Calculated properties

| compound | symmetry | theory | hole mobility from full matrix elements [cm²/(V s)] |
|---|---|---|---|
| CdBe₅Se₆ | R3 | full matrix elements in PBEsol, on HSE06's bands | 140 |
| chalcopyrite zinc silicon diarsenide | - | full matrix elements in PBEsol, on HSE06's bands | 670 |
| Cs₃TmS₃ | C2/m | full matrix elements in PBEsol, on HSE06's bands | 0.8 |